The P(i) defect in chalcopyrite-type ZnGeP2 (at the defect's most favorable μ limit) was studied in r2SCAN with HSE06 band edges, where its defect formation energy of the -3 charge state for EF at the valence band edge equals 9.11 eV.

The B(Si) defect in tetragonal SiSe2 (space group I4/mcm, #140) was studied in DD-RSH-CAM, where its trap level Et − Ev (0/1-) equals 1.22 eV and its trap depth Ec − Et (0/1-) equals 2.06 eV.